| Formula | Symmetry | System | Functional | Result |
|---|---|---|---|---|
| AgCrOF4 | P-1, #2 | - | r2SCAN+U | total magnetic moment per atom 0.14 Bohr magnetons per atom |
| tetragonal CaWO4(112)/orthorhombic Ba2ZnAs2(110) | - | - | r2SCAN+rVV10 | work of interfacial separation 0.55 J/m^2; shortest film–substrate distance 2.72 Å; interfacial dipole 0.93 eV |
| TiN3Cl3 | P-1 | O substituting for Cl (site 3 of 3), 8.33% O | LDA | calculated largest Eg near the Fermi energy 1.555 eV; calculated gap between the highest occupied and lowest unoccupied levels 0.534 eV |
| NaRa2NpO6 | Fm-3m, #225 | - | r²SCAN | r2SCAN band gap before spin-orbit correction 1.33 eV |